- Th2H2TeSe2 [R-3m]: r2SCAN+rVV10 distance to the next valence band 0.02 eV
- GeSiSe3 [C2/m], Se on Si's site, in the growth that favours it most: r2SCAN+rVV10 with HSE06 band edges (remark: further charges may be stable) formation energy with Fermi level in mid gap 2.13 eV